Simulation summary

We ran r2SCAN+rVV10 on glassy Ge₂₆Si₅Se₆₉ (remark: a learned potential made the glass) and found that its volumetric mass density is 4.00 g cm⁻³.
We ran r2SCAN+rVV10 on C40 TaSi2 in P6422 and found that its crystal density is 9.16 g cm⁻³, its formation energy ΔEcp relative to the most competing phases is -122 meV per atom, its cohesive energy Ec is 6.48 eV atom⁻¹ and its DOS at EF is 0.31 per eV per atom. In the lab, TaSi2 (P6422) shows a density of 9.2 g/cm³.
When rhombohedral Zr₂Ti₂N₃ in #166 is calculated with DFT-r2SCAN, the crystal density is 6.17 g cm⁻³, the formation energy ΔEcp relative to the most competing phases is 63 meV per atom, the cohesive energy Ec is 6.71 eV atom⁻¹ and the DOS at EF is 0.40 per eV per atom.
When tetragonal CaRhGaGe₂ in #119 is calculated with DFT-r2SCAN, the crystal density is 6.52 g cm⁻³.
We ran DFT-r2SCAN on L12 PtCu₃ and found that its crystal density is 12.75 g cm⁻³, its formation energy ΔEcp relative to the most competing phases is -21 meV per atom and its DOS at EF is 0.40 per eV per atom.
We ran DFT-r2SCAN on rhombohedral Cu₂Ti₃P₆TeO₂₄ in #146 and found that its crystal density is 3.51 g cm⁻³.
When triclinic MgNiGe₃As₄ in #2 is calculated with r2SCAN+rVV10, the crystal density is 5.29 g cm⁻³, the formation energy ΔEcp relative to the most competing phases is 73 meV per atom, the cohesive energy Ec is 3.65 eV atom⁻¹ and the DOS at EF is 0.15 per eV per atom.
When cubic TaIrGe in #215 is calculated with DFT-r2SCAN, the crystal density is 13.18 g cm⁻³, the ⟨dNN⟩ is 2.595 Å and the a-axis lattice constant is 6.079 Å.
We ran DFT-r2SCAN on amorphous Co56B28Hf10Ni6 (remark: a learned potential made the glass) and found that its volumetric mass density is 9.38 g cm⁻³.
When orthorhombic YMn₃AlB in #38 is calculated with DFT-r2SCAN, the crystal density is 5.33 g cm⁻³, the formation energy ΔEcp relative to the most competing phases is 44 meV per atom, the cohesive energy Ec is 4.24 eV atom⁻¹ and the DOS at EF is 0.22 per eV per atom.
When glassy 87SiO₂-13K₂O (mol%) is calculated with r2SCAN+rVV10 (remark: a learned potential made the glass), the volumetric mass density is 2.24 g cm⁻³.
When B4AsP3 in I-42m is calculated with DFT-r2SCAN, the crystal density is 3.61 g cm⁻³, the formation energy ΔEcp relative to the most competing phases is 14 meV per atom and the cohesive energy Ec is 5.09 eV atom⁻¹.
We ran r2SCAN+rVV10 on glassy Ge₁₃Sb₉Te₇₁Se₇ (remark: a learned potential made the glass) and found that its volumetric mass density is 5.48 g cm⁻³.
When glassy Si₀.₆Ca₀.₄O₀.₇₈₃N₀.₅₄₄ is calculated with r2SCAN+rVV10 (remark: a learned potential made the glass), the mass per unit volume is 2.892 g cm⁻³, the Young's modulus is 110.315 GPa, the average coordination number of the cations is 4.837, the mean bond length is 2.062 Å and the ΔE_form is -2.368 eV atom⁻¹.
When Y3AlSb4 in R3m is calculated with r2SCAN+rVV10, the crystal density is 5.46 g cm⁻³, the formation energy ΔEcp relative to the most competing phases is 150 meV per atom, the cohesive energy Ec is 4.46 eV atom⁻¹ and the DOS at EF is 0.26 per eV per atom.
We ran r2SCAN+rVV10 on glassy Al₀.₃₇Ca₀.₃₂B₀.₃₁O₁.₂₀₄N₀.₀₉₁ (remark: a learned potential made the glass) and found that its mass per unit volume is 2.721 g cm⁻³, its Young's modulus is 80.624 GPa, its average coordination number of the cations is 4.500, its mean bond length is 1.980 Å and its ΔE_form is -2.944 eV atom⁻¹.